Calculated properties

rhombohedral niobium gallium carbide (R3m, no. 160); SOGGA11; cell volume V (hexagonal axes): 176.0 Å³; number of atoms in the cell: 12
BN4S4F3 (P21/c); r2SCAN+rVV10; cell volume V: 735.8 Å³; number of formula units Z: 4; volume per atom: 15.33 Å³
Cu2Sb-type MnAlGe (P4/nmm); PET-OMat-S (machine-learned potential); cell volume V: 89.16 Å³; number of formula units Z: 2; volume per atom: 14.86 Å³
rhombohedral Al₂PbAs₂Se (R3m, no. 160); r2SCAN meta-GGA; cell volume V (hexagonal axes): 454.0 Å³; number of formula units Z: 3
tetragonal CuAl₂PSe₂ (I4̄m2, no. 119); r2SCAN meta-GGA; cell volume V: 254.8 Å³; number of atoms in the cell: 12
trigonal Ga₄AlBP₆ (P3m1, no. 156); r2SCAN0; cell volume V (12 atoms): 223.7 Å³
monoclinic Sb₂STe₂ (P2/m, no. 10); BEEF-vdW; cell volume V: 323.8 Å³; number of formula units Z: 2
monoclinic WO3 (P21/c); r2SCAN meta-GGA; cell volume V: 428.2 Å³; number of atoms in the cell: 32; volume per atom: 13.38 Å³
monoclinic Bi₃SbO₂S₄ (Cm, no. 8); r2SCAN meta-GGA; cell volume V: 454.5 Å³; number of formula units Z: 2
Mo4MnSiB2 (I4/mcm); r2SCAN meta-GGA; cell volume V (Z = 4): 387.5 Å³
tetragonal Sc₂CoIr (P4/mmm, no. 123); r2SCAN meta-GGA; cell volume V: 64.60 Å³; number of formula units Z: 1
tetragonal BaAc₆Sb₄Te₂Se (I4/mmm, no. 139); r2SCAN+rVV10; cell volume V: 1061 Å³; number of atoms in the cell: 28
tetragonal Zr₂MoSi₂ (P4/mbm, no. 127); BEEF-vdW; cell volume V (10 atoms): 172.0 Å³
cubic lanthanum disilicide (P4₁32, no. 213); r2SCAN meta-GGA; cell volume V (12 atoms): 266.6 Å³
tetragonal La₂CoNiN (P4/mmm, no. 123); SevenNet-l3i5 (machine-learned potential); cell volume V: 95.73 Å³; number of atoms in the cell: 5; volume per atom: 19.15 Å³
tetragonal KAgBr₂ (P4/mmm, no. 123); PET-OMAD-S (machine-learned potential); cell volume V: 111.6 Å³; number of formula units Z: 1
tetragonal titanium orthosilicate (I4̄, no. 82); MACE-MPA-0 (machine-learned potential); cell volume V (Z = 2): 231.6 Å³; volume per atom: 19.30 Å³
antiperovskite MnFe₃N; DFT (PBEsol); cell volume V: 52.79 Å³; number of atoms in the cell: 5
MnSc4AlNb6O24 (P-1); r2SCAN meta-GGA; cell volume V: 811.4 Å³; number of formula units Z: 2; volume per atom: 11.27 Å³
rhombohedral Y₅B (R3̄m, no. 166); PET-OMat-S (machine-learned potential); cell volume V (hexagonal axes, Z = 3): 516.1 Å³; volume per atom: 28.67 Å³
anti-PbO-type cobalt(II) selenide; r2SCAN meta-GGA; cell volume V (Z = 2): 79.76 Å³
Os2Al3Ga (C2); PET-OMat-S (machine-learned potential); cell volume V (12 atoms): 171.2 Å³; volume per atom: 14.27 Å³
orthorhombic PaTaN₃ (Pnma, no. 62); r2SCAN meta-GGA; cell volume V (20 atoms): 235.4 Å³; volume per atom: 11.77 Å³
hexagonal ordered Ge₀.₇₅Si₀.₂₅ (P6₃mc, no. 186); r2SCAN meta-GGA; cell volume V (8 atoms): 176.3 Å³
trigonal Li₃CeSb₂ (P3̄m1, no. 164); PET-OMat-S (machine-learned potential); cell volume V (Z = 1): 135.4 Å³
monoclinic CaY₂HfSe₆ (C2/m, no. 12); r2SCAN meta-GGA; cell volume V (20 atoms): 575.2 Å³
tetragonal RhPtCu₆ (P4/mmm, no. 123); r2SCAN meta-GGA; cell volume V (8 atoms): 98.56 Å³
cubic TaNbMoCr (F4̄3m, no. 216); r2SCAN meta-GGA; cell volume V: 251.5 Å³; number of formula units Z: 4
tetragonal Rh₃CuNi₄ (P4/mmm, no. 123); MACE-MPA-0 (machine-learned potential); cell volume V (8 atoms): 99.61 Å³
ScZrRuPt (I-4m2); N12; cell volume V (8 atoms): 137.1 Å³; volume per atom: 17.14 Å³
trigonal MgCd₂O₃ (P3m1, no. 156); r2SCAN meta-GGA; cell volume V (6 atoms): 89.14 Å³
RbTe2O6 (Fd-3m); r2SCAN+rVV10; cell volume V (72 atoms): 1116 Å³